Within r2SCAN+rVV10, monoclinic Ba2YMg2Bi4 (C2/m, monoclinic) is found to have a L* value of 71, a colour parameter a* of 1, a CIELAB b* (+ yellow, − blue) of -4 and a CIELAB chroma of 4.
Within r2SCAN+rVV10, amorphous In52Ga48 oxide (remark: a learned potential made the glass; this method failed its lab check; its conductivities tend to be low) is found to have an Allen-Feldman thermal conductivity at 300 K of 0.791 W/mK and a thermal diffusivity at 300 K of 0.312 mm²/s.
Within r2SCAN+rVV10, triclinic C15H13ClN4O2 (P-1, triclinic) is found to have an energy above the convex hull of 257 meV atom⁻¹, an energy of cohesion of 5.06 eV per atom and a density of 1.46 g cm⁻³.
Within r2SCAN+rVV10, the trigonal ZrTe2(0001)/cubic Ca3BiN(110) interface is found to have a shortest film–substrate distance of 3.07 Å.
Within r2SCAN, tetragonal SmNi2Si2 (I4/mmm, tetragonal) is found to have a bulk elastic modulus of 142 GPa.
KZnNpO5 (C2/c) was studied in r2SCAN, where its energy above the convex hull equals 101 meV atom⁻¹, its energy of cohesion equals 4.91 eV per atom, its density equals 5.53 g cm⁻³ and its formation energy with SOC equals -2.349 eV per atom.
Within r2SCAN+U, tetragonal Sr2MnO3Cl (P4/nmm, tetragonal) is found to have a logarithmic volume derivative of the magnetic moment of 0.10 and a K of 59.6 GPa.
monoclinic Zn3GeF8 (Cm, monoclinic) was studied in r2SCAN, where its m*h,b equals 1.9 m_e and its hole eff. mass (c direction) equals 2.1 m_e.
N replacing O in monoclinic WO3 (tungsten trioxide) (P21/c, monoclinic) (atomic position 4e: 0.04, 0.54, 0.28) was studied in r2SCAN with HSE06 band edges, where its triple donor level (3+/2+) above Ev equals 1.75 eV and its triple donor level (3+/2+) below Ec equals 1.34 eV.
Within HSE06, orthorhombic ZnMnSiO4 (Cmcm, orthorhombic) is found to have a maximum absolute site-projected moment within Mn spheres of 4.28 μ_B.
Within r2SCAN+rVV10, a-Ge0.5Zn0.4Al0.1O1.55 (remark: a learned potential made the glass) is found to have a density of 4.76 g cm⁻³.
the cubic PtAl(100)/cubic GeTe(100) interface was studied in r2SCAN+rVV10, where its shortest film–substrate distance equals 2.54 Å and its interfacial dipole shift equals 0.17 eV.
MgFe2O2(BO3) (Pbam) was studied in r2SCAN+U, where its electron density-of-states effective mass equals 20 m_e, its electron effective density of states (Nc) at 300 K equals 2.3e+21 per cm³, its ΔE to next CB (same spin) equals 0.00 eV, its effective mass (holes) equals 26 m_e, its density of states effective mass of holes equals 15 m_e and its effective density of states in the valence band at 300 K equals 1.5e+21 per cm³.
Within PBE0, a pair made of C replacing B and O replacing N in cubic boron nitride (remark: C_B–O_N(-3) has rearranged away from the named sites; some electrons of C_B–O_N(-3) may be the host's own) is found to have a transition level (-/3-) above Ev of 6.14 eV.
A Zn vacancy in orthorhombic CsTmZnSe3 (Cmcm, orthorhombic) (under the most favorable growth conditions for the defect) was studied in r2SCAN+rVV10 with HSE06 band edges (remark: further charges may be stable), where its energy of defect formation with the Fermi level at the gap centre equals -0.07 eV.
Within r2SCAN, tetragonal Pd4Cu3In (I4/mmm, tetragonal) is found to have a volume per atom of 14 Å³ per atom.
hexagonal Y4As3Te (P63/mmc, hexagonal) was studied in r2SCAN+rVV10, where its number of 4d electrons per yttrium atom in filled states equals 2.0, its number of 4s electrons per arsenic atom in filled states equals 1.5, its occupied As 4s band center relative to the Fermi level equals -11.15 eV, its number of 4p electrons per arsenic atom in filled states equals 4.0, its occupied As 4p band center relative to the Fermi level equals -3.08 eV and its number of 5s electrons per tellurium atom in filled states equals 1.7.
hexagonal MgIn4Sn (P-6m2, hexagonal) was studied in r2SCAN, where its average partial charge on magnesium by Bader partitioning equals 1.23 e, its average partial charge on indium by Bader partitioning equals -0.29 e and its average partial charge on tin by Bader partitioning equals -0.06 e.
monoclinic ZnBe2Se3 (Cc, monoclinic) was studied in r2SCAN, where its single-crystal elastic constant C46 equals -12.5 GPa.
orthorhombic BaMg4In (Cmcm, orthorhombic) was studied in r2SCAN, where its modulus of elasticity in shear equals 18.3 GPa, its modulus of elasticity equals 45.6 GPa, its Poisson's ratio (μ) equals 0.25, its density equals 3.33 g cm⁻³, its K equals 29.7 GPa and its AU equals 1.4.
Within r2SCAN, tetragonal Pd7SnSb2Te2 (I4/mmm, tetragonal) is found to have a tin electric field gradient (Vzz) of 1.66 ×10²¹ V/m², an asymmetry parameter of the electric field gradient at Sn of 0.00, an antimony electric field gradient (Vzz) of -18.9 ×10²¹ V/m², an asymmetry parameter of the electric field gradient at Sb of 0.00, a magnitude of e²qQ/h at the Sb site of 248 MHz and a highest pure quadrupole resonance frequency of antimony of 74.5 MHz.
trigonal Pd3Au2Bi (P-3m1, trigonal) was studied in r2SCAN, where its volume per atom equals 18 Å³ per atom.
hexagonal LiB (lithium monoboride) (P63/mmc, hexagonal) was studied in r2SCAN, where its wavelength of the dip in reflectivity equals 480 nm and its reflectance at the dip equals 35 %.
tetragonal La5RuSe4 (I4/m, tetragonal) was studied in r2SCAN+rVV10, where its formation energy equals -1.8 eV per atom.
orthorhombic Na2Se·5H2O (Cmcm, orthorhombic) was studied in r2SCAN+rVV10, where its monolayer electron affinity χ equals 1.69 eV, its layer thickness between outermost atomic planes equals 5.06 Å, its d_interlayer (bulk) equals 6.34 Å and its shortest distance between atoms in adjacent layers equals 2.38 Å.
Within r2SCAN with HSE06 band edges, N on S's site in Ta2Ni3S8 (Pbam) (site 4g at 0.01 0.85 0, in the growth that favours it most) is found to have a defect formation energy ΔHD,q (q = +1, EF = EV) of 2.31 eV and a defect formation energy ΔHD,q (q = -1, EF = EV) of 3.11 eV.
Within r2SCAN, orthorhombic WRh2Pt (Amm2, orthorhombic) is found to have a computed Eg (with SOC) of 0.00 eV.
Within r2SCAN+U, triclinic Li2MnCrF6 (P1, triclinic) is found to have a volume per atom of 11 Å³ per atom.
N-type carriers in monoclinic Bi10Mo3O24 (C2, monoclinic) was studied in r2SCAN + spin-orbit coupling, where its 900 K Seebeck coefficient when doped to 1e+18 carriers per cubic centimeter equals -745 uV/K, its 900 K Seebeck coefficient when doped to 1e+19 carriers per cubic centimeter equals -546 uV/K, its 900 K Seebeck coefficient when doped to 1e+20 carriers per cubic centimeter equals -348 uV/K and its 900 K Seebeck coefficient when doped to 1e+21 carriers per cubic centimeter equals -148 uV/K.
cubic MgHfCu2 (Fm-3m, cubic) was studied in r2SCAN, where its volume per atom equals 16 Å³ per atom.
the trigonal SiO2(01-11)/cubic GaSb(110) interface was studied in r2SCAN+rVV10, where its shortest film–substrate distance equals 1.86 Å.
the interface between Pb(001) and Ta2Si(101) was studied in r2SCAN+rVV10, where its work of separation equals 1.86 J/m², its work of adhesion (capped at twice the metal surface energy) equals 0.93 J/m², its θc equals 0 degrees and its interface distance d_int equals 2.08 Å.